Calculated properties

With DFT-PBE, we obtain for monoclinic AlAsGa5Sb5 [Cm] a unit cell volume of 696.0 Å³ and a number of atoms in the cell of 24. Calculations on KCaP [P-62m] with optB88-vdW yield a unit cell volume (Z = 3) of 249.4 Å³.